We ran r²SCAN on Sr2Mg (#123) and found that its ε_2 at 3 eV excluding the intraband (Drude) term is 3.6 and its ε_2 at 5 eV excluding the intraband (Drude) term is 1.3.

We ran HSE06 + SOC on electrons in AlTaO4 (Pbcn) and found that its Seebeck coefficient at 300 K and a carrier concentration of 1e+18 cm⁻³ is -602 uV/K, its Seebeck coefficient at 300 K and a carrier concentration of 1e+19 cm⁻³ is -405 uV/K, its Seebeck coefficient at 300 K and a carrier concentration of 1e+20 cm⁻³ is -215 uV/K and its Seebeck coefficient at 300 K and a carrier concentration of 1e+21 cm⁻³ is -61 uV/K.

We ran r²SCAN on Ru2Ge (#62) and found that its average volume per atom is 13.8 Å3/atom.

When Ni2(SO4)3 (#148) is calculated with HSE, the calculated E_gap is 1.03 eV.